First-principles data

Co₇Ni₂ [#162] by r²SCAN → density 9.17 g/cm³, energy above competing phases 31 meV/atom, cohesive energy 4.67 eV/atom, states at Fermi level 0.88 per eV per atom
amorphous Hf₁₆.₅Zr₁₂.₉Al₆.₄O₅₅.₉N₈.₃ by r²SCAN+rVV10 (remark: a learned potential made the glass) → density 7.183 g/cm³, Young's modulus 155.277 GPa, mean coordination of the cations 5.982, mean bond length 2.089 Å, formation energy -3.324 eV/atom
W₂VO₆ [#136] by r²SCAN → density 8.804 g/cm³, mean distance to the nearest neighbour 1.929 Å, lattice constant a 4.764 Å, lattice constant c 8.554 Å, mean distance from the W site to its 6 nearest neighbours 1.997 Å
Cu2SnPS4F [P212121] by r²SCAN+rVV10 → density 4.18 g/cm³, energy above competing phases 37 meV/atom, cohesive energy 3.87 eV/atom
SrAuO₂ [#12] by r²SCAN → density 8.31 g/cm³, energy above competing phases 47 meV/atom, cohesive energy 4.39 eV/atom
Zr3Mo3Sb4Te10 [R3m] by r²SCAN+rVV10 → density 7.92 g/cm³, cohesive energy 4.08 eV/atom
Cu₄O₃ [#220] by r²SCAN → density 5.69 g/cm³, energy above competing phases 217 meV/atom, cohesive energy 3.87 eV/atom, states at Fermi level 0.49 per eV per atom [measured: Cu4O3 (paramelaconite, tetragonal, I41/amd): density 6.04 g/cm³]
Mg4VO5 [I4/m] by r²SCAN+U → density 3.99 g/cm³, energy above competing phases 12 meV/atom
Th₅Si₆ [#65] by PBEsol → density 8.89 g/cm³, energy above competing phases 4 meV/atom, states at Fermi level 0.67 per eV per atom
TaPd₃ [#59] by r²SCAN → density 13.65 g/cm³, mean distance to the nearest neighbour 2.744 Å, lattice constant a 4.563 Å, lattice constant b 5.489 Å, lattice constant c 4.860 Å, mean distance from the Pd site to its 12 nearest neighbours 2.783 Å
NbCoB₃ [#63] by r²SCAN → density 7.07 g/cm³, energy above competing phases 9 meV/atom, cohesive energy 6.51 eV/atom, states at Fermi level 0.26 per eV per atom
NdRuSi3 [I4mm] by PBEsol → density 6.426 g/cm³, mean distance to the nearest neighbour 2.474 Å, lattice constant a 4.144 Å, lattice constant c 9.918 Å, mean distance from the Ru site to its 5 nearest neighbours 2.337 Å
Ca₄Sn₂SeS₇ [#6] by HSE06 → density 3.581 g/cm³, mean distance to the nearest neighbour 2.630 Å, lattice constant a 7.137 Å, lattice constant b 3.962 Å, lattice constant c 11.50 Å, β of the conventional cell 90.04 °
LaBiFe₂O₆ [#31] by r²SCAN → density 7.56 g/cm³, energy above competing phases 14 meV/atom, cohesive energy 5.38 eV/atom
YPd₆Sn [#225] by PBEsol → density 10.88 g/cm³, states at Fermi level 0.25 per eV per atom
V₄WCr₃ [#47] by r²SCAN → density 8.58 g/cm³
V₆O₅F₁₉ [#1] by r²SCAN+U+rVV10 → density 3.35 g/cm³
amorphous Si₂₉.₃Ca₁₄.₄O₂₃.₁N₃₃.₂ by r²SCAN+rVV10 (remark: a learned potential made the glass) → density 2.893 g/cm³, Young's modulus 117.616 GPa, mean coordination of the cations 4.696, mean bond length 2.039 Å, formation energy -1.992 eV/atom
Cu3PdSbSe5 [P3m1] by r²SCAN+rVV10 → density 6.48 g/cm³, energy above competing phases 105 meV/atom, cohesive energy 3.48 eV/atom, states at Fermi level 0.59 per eV per atom
Al₃B [#166] by r²SCAN → density 2.83 g/cm³, energy above competing phases 43 meV/atom, cohesive energy 4.22 eV/atom, states at Fermi level 0.24 per eV per atom
BaZnV2O7 [P21/c] by r²SCAN+U → density 4.42 g/cm³, energy above competing phases 1 meV/atom
Tl2AsPF8 [C2] by r²SCAN → density 5.016 g/cm³, mean distance to the nearest neighbour 1.936 Å, lattice constant a 11.71 Å, lattice constant b 4.701 Å, β of the conventional cell 103.6 °, mean distance from As to its 4 nearest neighbours 1.842 Å
InTa₂Se₄ [#44] by r²SCAN → density 7.55 g/cm³, energy above competing phases 0 meV/atom, cohesive energy 4.88 eV/atom, states at Fermi level 0.37 per eV per atom
amorphous Ti₂₃.₉Nb₆.₅Si₁.₉O₆₇.₇ by r²SCAN+rVV10 (remark: a learned potential made the glass) → density 4.00 g/cm³
amorphous Hf₂₉.₁Al₅.₁O₆₅.₈ by r²SCAN+rVV10 (remark: a learned potential made the glass) → density 8.782 g/cm³, Young's modulus 158.230 GPa, mean coordination of the cations 6.186, mean bond length 2.077 Å, formation energy -3.665 eV/atom
amorphous Si₂₄.₂Zn₁₃.₆O₆₂.₁ by r²SCAN+rVV10 (remark: a learned potential made the glass) → density 3.067 g/cm³, Young's modulus 62.2 GPa, mean coordination of the cations 3.98, mean bond length 1.747 Å, formation energy -2.57 eV/atom
DyTaON₂ [#33] by r²SCAN → density 10.46 g/cm³, energy above competing phases 20 meV/atom
La₂Pd₁₂Si₇ [#174], nonmagnetic calculation by r²SCAN → density 8.61 g/cm³, cohesive energy 5.08 eV/atom, states at Fermi level 0.29 per eV per atom
amorphous Zr57Ir26Ta17 by r²SCAN (remark: a learned potential made the glass) → density 11.0 g/cm³
CO2 [Pa-3] by HSE06+D3 → density 1.593 g/cm³, mean distance to the nearest neighbour 1.162 Å, lattice constant a 5.683 Å, shortest distance from C to another atom 1.162 Å [measured: density 1.53 g/cm³ (solid), a = 5.64 Å (cubic)]
NaIn₅S₈ [#216] by r²SCAN+rVV10 → density 4.36 g/cm³, energy above competing phases 27 meV/atom, cohesive energy 3.63 eV/atom
antiperovskite Eu₃SnO by r²SCAN → density 7.82 g/cm³, energy above competing phases -83 meV/atom, cohesive energy 4.27 eV/atom, states at Fermi level 0.46 per eV per atom